{"formula": "In(101) in contact with Y2Si2O7(110) (thortveitite type)", "xc": "r2SCAN+rVV10 with HSE06 band edges", "n-type SBH [eV]": 2.31}